Calculated properties

r2SCAN+U predicts that MgMnTeO₆ in P3̄1c (evaluated at temperature T = 300 K) has a cubic force at classical thermal amplitudes (% of harmonic) of 12, a 4ph percentage of the scattering rate of heat-carrying modes of 4 and a Wigner coherence term as a percentage of total κL of 2.
BLYP predicts that MnCoFe₂Ni₂ intermetallic in P2/m has a D(E) averaged from about 0.2 eV below to about 0.2 eV above EF of 1.261 states/eV per atom, a spin polarization around the Fermi energy of 33.19 % and a highest spin moment of any atom of 2.161 μB.
PBEsol with spin–orbit coupling gives C15 CaPt2 in Fd-3m a Drude plasma energy of 4.2 eV, an rms electron speed at EF of 0.39 ×10⁶ m/s, a Fermi-level density of states g(EF) summed over spin of 0.80 per eV per atom, an electron-phonon coupling parameter λep of 0.47, an electron-phonon coupling parameter for transport of 0.49 and a median phonon energy weighted by α_tr²F(ω)/ω of 10 meV.
PBEsol on HSE06 bands with spin–orbit coupling predicts that p-type carriers in hexagonal lanthanum oxide in P3̄m1 (remark: Along at least one direction, the mobility isn't converged; At their thermal speed the carriers would travel less than 0.5 nm between collisions, so transport in bands, which the calculation assumes, doesn't hold) has a drift mobility at 300 K of 3.3 cm²/(V s), a weighted mobility μw at 300 K of 91 cm²/(V s), a carrier diffusion coefficient at 300 K of 0.085 cm²/s, a momentum relaxation time at 300 K of 4.6 fs, a conductivity effective mass m*c at T = 300 K of 2.5 m0 and a total density-of-states effective mass at 300 K of 9.1 m0.
r2SCAN+U gives Mn₂PaNbO₈ (manganese protactinium niobium oxide) in P1 a VB effective density of states at 300 K of 2.4e+20 per cm³, an energy separation to the next valence band of the same spin of 0.21 eV and an E_VBM − E_VBM(opposite spin) of 0.03 eV.
r2SCAN+rVV10 predicts that Rb4OCl2 in I-42d has an average volume per atom of 29 A^3/atom.
r2SCAN+rVV10 predicts that P6₃/mmc Cr₂AlC(0001) on top of F4̄3m NdPdBi(110) (remark: this method failed a lab check: work of separation) has an ideal work of separation of 2.80 J m⁻².
r2SCAN+rVV10 predicts that Mo₄C₁₅O₃N₄Cl₈ in Amm2 has a magnetic moment per atom of 0.0 μ_B/atom.